DFT results

Zr3Co2Si7 (P2/m) by r²SCAN -> volume of the conventional unit cell (12 atoms) 177.7 Å³
NbSiBr7Cl (C2/m) by r2SCAN+D4 -> conventional cell volume 1392 Å³, number of atoms in the cell 40
delafossite CuNbN2 by r²SCAN -> conventional cell volume (hexagonal axes) 148.7 Å³, number of formula units Z 3
FeCoPtNi (R3m) by r²SCAN -> volume of the conventional unit cell (hexagonal axes) 150.0 Å³, number of atoms in the cell 12
Ga2Al3N3P2 (R3m) by r²SCAN -> conventional cell volume (hexagonal axes, Z = 3) 426.3 Å³, volume per atom 14.21 Å³
Pd2PtZn9 (P-1) by r²SCAN -> cell volume V (12 atoms) 170.2 Å³
AgCuHgGeS4 (Ama2) by PET-OMat-S (machine-learned potential) -> conventional cell volume (32 atoms) 717.9 Å³
NbNiCuAl (P63mc) by GGA-PBEsol -> volume of the unit cell 109.0 Å³, number of formula units Z 2
Zn8Ga15WO32 (R-3m) by GGA-PBEsol -> volume of the unit cell (hexagonal axes) 1764 Å³, number of formula units Z 3
ZnPdCu2 (P4/mmm) by WC -> unit cell volume (Z = 1) 50.26 Å³
Ba4HfZr3O12 (Im-3m) by LDA -> unit cell volume 572.5 Å³, number of atoms in the cell 40
CuO2Br (R-3m) by MACE-MPA-0 (machine-learned potential) -> unit cell volume (hexagonal axes, 12 atoms) 163.7 Å³, volume per atom 13.64 Å³
YScO3 (P3m1) by PET-OMat-S (machine-learned potential) -> unit cell volume (5 atoms) 62.91 Å³
BaCaAg (Pnma) by r²SCAN -> unit cell volume 446.4 Å³, number of formula units Z 4
Na8Sr (I4/mmm) by r²SCAN -> unit cell volume 722.7 Å³, number of atoms in the cell 18, volume per atom 40.15 Å³
Mg3BN3 (P63/mmc) by r2SCANh -> unit cell volume 172.2 Å³, number of formula units Z 2, volume per atom 12.30 Å³